DFT results

According to r2SCAN+U, V2CrSr3O9 (P-3m1) has a DOS(EF) of 0.19 per eV per atom. According to r2SCAN meta-GGA, Ir2MnCr (P4/mmm) has a DOS(EF) of 0.76 per eV per atom.